- Sc<sub>3</sub>Ge<sub>5</sub> (space group Fdd2): r2SCAN meta-GGA formation energy -0.61 eV per atom
- Sr<sub>2</sub>PdAs<sub>2</sub> (space group C2/m): r2SCAN+rVV10 elastic constant (C44) 32.8 GPa, elastic constant (C55) 39.7 GPa, elastic constant (C66) 25.3 GPa, elastic constant (C15) -14.7 GPa, elastic constant (C25) 3.7 GPa, elastic constant (C35) -8.6 GPa